Simulation summary

| Crystal | Space group | experiment | Theory | Result |
|---|---|---|---|---|
| As₂EuGa₂O₇ | R32 | - | DFT (r2SCAN) | electron DOS effective mass 3.6 m_0; CB effective density of states at room temperature 1.7e+20 cm⁻³; energy separation to the next conduction band of the same spin 0.77 eV; separation between the spin-up and spin-down conduction band minima 0.05 eV; VB1–VB2 splitting in the spin channel of the VBM 0.00 eV |
| 54R-SZn | - | SZn (phase not stated): hole mass = 0.58 m_e | DFT (r2SCAN) | electron DOS effective mass 0.20 m_0; CB effective density of states at room temperature 2.3e+18 cm⁻³; energy separation to the next conduction band 0.02 eV; effective mass of holes 1.4 m_0; DOS effective mass m*_DOS (holes) 1.9 m_0; valence band effective density of states Nv at room temperature 6.6e+19 cm⁻³ |
| CrFLiO₄P | P1̄ | - | r2SCAN+U | electron DOS effective mass 5.5 m_0; CB effective density of states at room temperature 3.2e+20 cm⁻³; energy separation to the next conduction band of the same spin 0.46 eV; separation between the spin-up and spin-down conduction band minima 1.08 eV; effective mass of holes 3.5 m_0; DOS effective mass m*_DOS (holes) 4.2 m_0 |
| Cu₂In₂S₅Zn | Cm | - | DFT (r2SCAN) | electron DOS effective mass 0.12 m_0; CB effective density of states at room temperature 1e+18 cm⁻³; energy separation to the next conduction band 1.66 eV; effective mass of holes 0.73 m_0; DOS effective mass m*_DOS (holes) 1.9 m_0; valence band effective density of states Nv at room temperature 6.5e+19 cm⁻³ |
| CdFe₂O₄ spinel ferrite | - | - | r2SCAN+U | electron DOS effective mass 18 m_0; CB effective density of states at room temperature 1.9e+21 cm⁻³; energy separation to the next conduction band of the same spin 0.00 eV; effective mass of holes 2.8 m_0; DOS effective mass m*_DOS (holes) 8.7 m_0; valence band effective density of states Nv at room temperature 6.5e+20 cm⁻³ |
| CeMnNa₂Se₄ | P2/m | - | DFT (r2SCAN) | electron DOS effective mass 29 m_0; CB effective density of states at room temperature 3.9e+21 cm⁻³; energy separation to the next conduction band of the same spin 0.00 eV; effective mass of holes 1.3 m_0; DOS effective mass m*_DOS (holes) 2.5 m_0; valence band effective density of states Nv at room temperature 1e+20 cm⁻³ |
| C₅H₄ClGeNOS | P2₁/c | - | r2SCAN+rVV10 | electron DOS effective mass 5.6 m_0; CB effective density of states at room temperature 3.4e+20 cm⁻³; energy separation to the next conduction band 0.00 eV; effective mass of holes 4.7 m_0; DOS effective mass m*_DOS (holes) 6.4 m_0; valence band effective density of states Nv at room temperature 4e+20 cm⁻³ |
| ordered Hf₀.₂₅Zr₀.₇₅Se₂ | R3̄m | - | r2SCAN+rVV10 | electron DOS effective mass 0.90 m_0; CB effective density of states at room temperature 2.1e+19 cm⁻³; energy separation to the next conduction band 0.02 eV; effective mass of holes 0.39 m_0; DOS effective mass m*_DOS (holes) 0.97 m_0; valence band effective density of states Nv at room temperature 2.4e+19 cm⁻³ |